{"formula": "wolframite-type gallium orthotantalate", "case": "O-site N (N_{O}), 4g site at (0.27, 0.39, 0.42)", "xc": "r2SCAN with HSE06 band edges", "emission width at 300 K (electron capture at charge 0) [eV]": 0.72}
{"formula": "SrIn2P2", "sg": "P63/mmc, #194", "case": "P vacancy (V_{P})", "xc": "r2SCAN+rVV10 with HSE06 band edges", "emission width at 300 K (electron capture at charge 0) [eV]": 0.29}
{"formula": "Ba5SrO6", "sg": "C2/m, #12", "case": "O-site N (N_{O}), crystallographic site 4i, (x, y, z) = (0.26, 0, 0.75)", "xc": "r2SCAN with HSE06 band edges", "emission width at 300 K (hole capture at charge -1) [eV]": 0.50}
{"formula": "In4AsP3", "sg": "P-43m, #215", "case": "In vacancy (V_{In})", "xc": "r2SCAN+rVV10 with HSE06 band edges", "emission width at 300 K (electron capture at charge +3) [eV]": 0.30}
{"formula": "magnesium chromate(VI)", "sg": "Cmcm, #63", "case": "Cr-site P (P_{Cr})", "xc": "r2SCAN with HSE06 band edges", "remark": "further charges may be stable", "emission width at 300 K (electron capture at charge 0) [eV]": 0.61}
{"formula": "YAuS2", "sg": "R-3m, #166", "case": "Y vacancy (V_{Y})", "xc": "r2SCAN+rVV10 with HSE06 band edges", "remark": "further charges may be stable", "emission width at 300 K (electron capture at charge -2) [eV]": 0.39}
{"formula": "ferroelectric orthorhombic hafnium dioxide", "case": "interstitial N atom (N_{i})", "xc": "r2SCAN with HSE06 band edges", "remark": "further charges may be stable", "emission width at 300 K (electron capture at charge 0) [eV]": 0.77}
{"formula": "lanthanum zirconium oxide", "sg": "C2/m, #12", "case": "Zr-site Nb (Nb_{Zr})", "xc": "r2SCAN with HSE06 band edges", "emission width at 300 K (hole capture at charge 0) [eV]": 0.74}
{"formula": "NbSe2Cl2", "sg": "P-1, #2", "case": "Nb vacancy (V_{Nb})", "xc": "r2SCAN+rVV10 with HSE06 band edges", "remark": "further charges may be stable", "emission width at 300 K (hole capture at charge -2) [eV]": 0.37}
{"formula": "wurtzite cadmium(II) selenide", "case": "Se on the Cd site (Se_{Cd})", "xc": "r2SCAN+rVV10 with HSE06 band edges", "remark": "further charges may be stable", "emission width at 300 K (electron capture at charge +1) [eV]": 0.39}
{"formula": "Rb2PbO3", "sg": "Pnma, #62", "case": "Pb-site Al (Al_{Pb})", "xc": "r2SCAN with HSE06 band edges", "emission width at 300 K (hole capture at charge -1) [eV]": 0.52}
{"formula": "Ga7AlO12", "sg": "P-1, #2", "case": "Al vacancy (V_{Al})", "xc": "r2SCAN with HSE06 band edges", "emission width at 300 K (electron capture at charge -2) [eV]": 0.66}
{"formula": "ZnGa4As4S", "sg": "R3m", "case": "V on Zn's site", "xc": "r2SCAN with HSE06 band edges", "emission width at 300 K (electron capture at charge +1) [eV]": 0.30}
{"formula": "YAG (Y3Al5O12)", "sg": "Ia-3d", "case": "Mg on Y's site", "xc": "HSE06", "emission width at 300 K (electron capture at charge 0) [eV]": 0.77}
{"formula": "zirconium disulphide", "sg": "P63mc, #186", "case": "S-site P (P_{S}), on the 2b lattice site, (x, y, z) = (1/3, 2/3, 0.38)", "xc": "r2SCAN+rVV10 with HSE06 band edges", "emission width at 300 K (electron capture at charge 0) [eV]": 0.39}
{"formula": "thortveitite (scandium pyrosilicate)", "case": "Sc-site Co (Co_{Sc})", "xc": "r2SCAN with HSE06 band edges", "emission width at 300 K (electron capture at charge 0) [eV]": 0.70}
{"formula": "CaAs2O6", "sg": "P-31m, #162", "case": "O vacancy (V_{O})", "xc": "r2SCAN with HSE06 band edges", "remark": "further charges may be stable", "emission width at 300 K (hole capture at charge 0) [eV]": 0.76}
{"formula": "barium zinc fluoride", "sg": "Cmc21, #36", "case": "Zn vacancy (V_{Zn})", "xc": "r2SCAN with HSE06 band edges", "remark": "further charges may be stable", "emission width at 300 K (electron capture at charge -1) [eV]": 0.82}
{"formula": "calcite-type scandium orthoborate", "sg": "R-3c, #167", "case": "O vacancy (V_{O})", "xc": "r2SCAN with HSE06 band edges", "emission width at 300 K (hole capture at charge +1) [eV]": 1.04}
{"formula": "fibrous red phosphorus (P)", "case": "S substitutional (S_{P}), crystallographic site 2i, (x, y, z) = (0.29, 0.37, 0.33)", "xc": "r2SCAN+rVV10 with HSE06 band edges", "emission width at 300 K (electron capture at charge +1) [eV]": 0.51}
{"formula": "In2Se3", "sg": "Cc", "case": "Fe on In's site, site 4a at 0.03 0.26 0.5", "xc": "r2SCAN+rVV10 with HSE06 band edges", "emission width at 300 K (hole capture at charge -1) [eV]": 0.23}